Calculated properties

r²SCAN gives the Mg-Mn-Co compound MgMnCo (P4mm) a net spin moment of 0.0 μB/atom.
r²SCAN+U predicts that Cs2NiPuO6 (P-3m1) has a net spin moment of 0.0 μB/atom.
PBEsol gives U3ReO12 (uranium rhenium oxide) (Im-3m) (+1.5% biaxial strain in the (110) plane) a net spin moment of 0.0 μB/atom.
r²SCAN+U gives Ni11Fe2O14 (nickel iron oxide) (P-1) a net spin moment of 0.3 μB/atom.
PBEsol gives C49-titanium disilicide a net spin moment of 0.0 μB/atom.
r²SCAN gives LiCeBe2H8 (lithium cerium beryllium hydride) (P-3) a net spin moment of 0.1 μB/atom.
r²SCAN predicts that AgScSi2O6 (C2/c) has a net spin moment of 0.0 μB/atom.
r²SCAN+U+rVV10 gives Ga2TiO4Se (Pnma) a net spin moment of 0.0 μB/atom.
r²SCAN gives rutile-type palladium(II) fluoride a net spin moment of 0.0 μB/atom.
r²SCAN predicts that ScTlB (scandium thallium boride) (R-3m) has a net spin moment of 0.0 μB/atom.
r²SCAN predicts that NiGa2Se4 (nickel gallium selenide) (C2) has a net spin moment of 0.0 μB/atom.
r²SCAN predicts that Pb2PtPuO6 (lead platinum plutonium oxide) (C2/m) has a net spin moment of 0.0 μB/atom.
r²SCAN predicts that NaTi17Ta3C14O10 (P-3m1) has a net spin moment of 0.0 μB/atom.
r²SCANh gives Gd3GaO6 (gadolinium gallium oxide) (R3) a net spin moment of 2.1 μB/atom.
r²SCAN predicts that RaOsO3 (radium osmium oxide) (P6_3/mmc) has a net spin moment of 0.0 μB/atom.
r²SCAN+rVV10 predicts that ZnZrNb2O8 (zinc zirconium niobium oxide) (P2) has a net spin moment of 0.0 μB/atom.